Crystal & Symmetry & System & Method & Remark & Result \\
\hline
Pt1 Rh3 Y4 & P4/mmm, #123 & under biaxial strain of +3% in the (110) plane & PET-MAD-S 1.6 (machine-learned potential) & - & strain energy E$_{s}$ 17.05 meV atom⁻¹; direction-averaged in-plane stress σ$_{ip}$ (positive for tension) 4.487 GPa \\
cubic Nb$_{3}$Sn & - & uniaxial [111] strain of -2% & hybrid DFT (HSE06) & doubtful & strain energy E$_{s}$ -3.974 meV atom⁻¹ \\
Ba1 Ca1 O4 Sr2 & Cmmm, #65 & under biaxial strain of -1.6% in the (001) plane & MS2 & - & strain energy E$_{s}$ 5.078 meV atom⁻¹; direction-averaged in-plane stress σ$_{ip}$ (positive for tension) -2.993 GPa \\
zinc-blende ZnS & F-43m, #216 & uniaxial ε_[001] = -3%, ε$_{⊥}$ = 0 & PET-OMat-S (machine-learned potential) & - & strain energy E$_{s}$ 5.517 meV atom⁻¹; axial stress under uniaxial loading (tensile positive) -2.998 GPa \\